Calculated properties

[r²SCAN+U+rVV10] CsCoCl₃ in Pm3̄m, cubic: volume of the conventional unit cell = 122.4 Å³, number of formula units Z = 1
[r2SCAN] NaP₃ in C222₁, orthorhombic: volume of the conventional unit cell = 387.2 Å³, number of formula units Z = 4
[r2SCAN] MgMn₂F₆ in R3̄, rhombohedral: volume of the conventional unit cell (hexagonal axes) = 403.0 Å³, number of atoms in the cell = 27
[r2SCAN] Sr₈PdPt₂ in C2/m, monoclinic: volume of the conventional unit cell = 878.9 Å³, number of formula units Z = 2, volume per atom = 39.95 Å³
[CHGNet 0.3.0 (machine-learned potential)] GdY₃Cu₂O₈ in Amm2, orthorhombic: volume of the conventional unit cell = 356.1 Å³, number of formula units Z = 2, volume per atom = 12.72 Å³
[PBE] Rb2LiGaF6 in R-3m: volume of the conventional unit cell (hexagonal axes, 60 atoms) = 897.0 Å³
[r2SCAN] TcN in R3m: volume of the conventional unit cell (hexagonal axes, 6 atoms) = 66.66 Å³, volume per atom = 11.11 Å³
[HSEsol] LaSeI in P63/mmc: volume of the conventional unit cell (Z = 2) = 171.0 Å³, volume per atom = 28.50 Å³
[PBE] fluorite TiO₂: volume of the conventional unit cell (12 atoms) = 112.9 Å³
[RPBE] In₄Sn₃Pb in I4̄2m, tetragonal: volume of the conventional unit cell = 486.0 Å³, number of formula units Z = 2
[r2SCAN] Sc₅Zr₃ in Pmm2, orthorhombic: volume of the conventional unit cell (Z = 1) = 193.8 Å³
[LDA] TlPbI3 in Cmcm: volume of the conventional unit cell (Z = 4) = 753.0 Å³
[RPBE] MgCu2-type ScNi₂: volume of the conventional unit cell = 341.9 Å³, number of formula units Z = 8
[SCAN] 1T-HfTe₂ in P3̄m1, trigonal: volume of the conventional unit cell = 94.65 Å³, number of atoms in the cell = 3
[PET-OMAD-S+D3(BJ) (machine-learned potential)] BiAs₃S₆ in P2₁/m, monoclinic: volume of the conventional unit cell = 405.2 Å³, number of atoms in the cell = 20, volume per atom = 20.26 Å³
[PET-OMat-S (machine-learned potential)] AuCuO₂ in R3̄m, rhombohedral: volume of the conventional unit cell (hexagonal axes, Z = 3) = 175.4 Å³
[Stillinger-Weber (force field)] Cd₃Zn₃S₅Se in P3m1, trigonal: volume of the conventional unit cell (12 atoms) = 272.2 Å³
[r2SCAN] Tl2Bi2Te in R-3m: volume of the conventional unit cell (hexagonal axes, 15 atoms) = 552.0 Å³
[rVV10] C₉H₇N₃OSe in P1̄, triclinic: volume of the conventional unit cell = 445.7 Å³, number of formula units Z = 2
[PBEsol] HfMoC in P31m, trigonal: volume of the conventional unit cell (9 atoms) = 123.5 Å³
[CHGNet 0.3.0 (machine-learned potential)] Co4GaGe3 in R3: volume of the conventional unit cell (hexagonal axes, Z = 3) = 299.0 Å³
[SevenNet-l3i5 (machine-learned potential)] MoCo5 in Cmmm: volume of the conventional unit cell (Z = 2) = 136.6 Å³
[r2SCAN] ScNb₂In₃ in Cmmm, orthorhombic: volume of the conventional unit cell = 242.4 Å³, number of formula units Z = 2
[SevenNet-l3i5 (machine-learned potential)] In₂Ga₂SeTe₃ in Fmm2, orthorhombic: volume of the conventional unit cell = 981.2 Å³, number of formula units Z = 4